Computed values

formula; symmetry; theory; result
NaLiO4; P2/m; GGA-PBEsol; unit cell volume (6 atoms) 64.66 Å³
ZnTiGa2; P4/mmm; HSE03; "unit cell volume 60.32 Å³; number of formula units Z 1"
Zr3TiBi4; P3m1; vdW-DF3-opt1; "unit cell volume 202.8 Å³; number of formula units Z 1"
ScGaAl2N4; P3m1; PET-OMat-S (machine-learned potential); "volume of the conventional unit cell 95.11 Å³; number of formula units Z 1; volume per atom 11.89 Å³"
Zr6FeAs2; P-62m; vdW-DF-cx; "volume of the conventional unit cell 169.9 Å³; number of atoms in the cell 9; volume per atom 18.88 Å³"
Pb2HgS3; C2/m; HSE; unit cell volume (12 atoms) 312.0 Å³
BaVS3; Cmc21; GGA-PBEsol; "unit cell volume 416.6 Å³; number of atoms in the cell 20"
LuFe; Cmcm; r²SCAN; "volume of the unit cell 160.1 Å³; number of formula units Z 4"
RaCaSe2; R-3m; rSCAN; conventional cell volume (hexagonal axes, 12 atoms) 392.1 Å³
SiTaC2; R-3m; GGA-PBE; "unit cell volume (hexagonal axes) 118.7 Å³; number of formula units Z 3"
Mo3Cu; Pm-3m; GGA-PBEsol; "volume of the unit cell 57.11 Å³; number of formula units Z 1; volume per atom 14.28 Å³"
beta-silver(I) telluride; P21/c; r²SCAN; unit cell volume (Z = 4) 276.7 Å³
Sc2Se2Te; R-3m; rev-vdW-DF2; unit cell volume (hexagonal axes, 15 atoms) 392.3 Å³
Ti3Rh5; Cmmm; r²SCAN; "unit cell volume 229.8 Å³; number of atoms in the cell 16"
CsNp3O9; P6/mmm; r²SCAN; cell volume (Z = 1) 227.8 Å³
minium (lead tetroxide); -; rVV10; volume of the conventional unit cell (Z = 4) 544.3 Å³
Rb2KP; Cmcm; MACE-MPA-0 (machine-learned potential); "cell volume (Z = 4) 628.1 Å³; volume per atom 39.26 Å³"
ottemannite (Sn2S3); Pnma; r²SCAN; "cell volume V 497.6 Å³; number of atoms in the cell 20"
Cu2ICl; P-4m2; SevenNet-0 (machine-learned potential); unit cell volume (4 atoms) 94.87 Å³
YScZrO5; P21/c; r²SCAN; volume of the unit cell (64 atoms) 805.8 Å³
ilmenite NiTiO3; R-3; rigid-ion Morse (force field); "cell volume (hexagonal axes, Z = 6) 311.8 Å³; volume per atom 10.39 Å³"
BaAu2P4; Fddd; r²SCAN; volume of the conventional unit cell (56 atoms) 1305 Å³
ZnGa2GeN4; Pm; GGA-PBEsol; unit cell volume (Z = 1) 91.07 Å³
Ba5Ti2N6; P-1; HSE; "unit cell volume (26 atoms) 519.5 Å³; volume per atom 19.98 Å³"
Al2S3; R-3; r²SCAN; "cell volume (hexagonal axes) 528.1 Å³; number of atoms in the cell 30"
La4SnPTe2; P2/m; BEEF-vdW; unit cell volume (Z = 1) 267.7 Å³
Al; Fm-3m; revPBE; "volume of the unit cell 66.97 Å³; number of atoms in the cell 4; volume per atom 16.74 Å³"
Mn2SbBi; P-6m2; SevenNet-l3i5 (machine-learned potential); "unit-cell volume 86.88 Å³; number of formula units Z 1"
B2 TiCo; Pm-3m; r2SCAN+rVV10; "conventional cell volume 26.50 Å³; number of atoms in the cell 2"
BaPtSn2; R-3m; HSE; unit-cell volume (hexagonal axes, Z = 3) 340.9 Å³
Ru2Al3; P-3m1; HSE; "cell volume 75.63 Å³; number of formula units Z 1; volume per atom 15.13 Å³"
MgCdHg2Te4; I-4m2; MACE-MPA-0 (machine-learned potential); "unit-cell volume 472.1 Å³; number of formula units Z 2"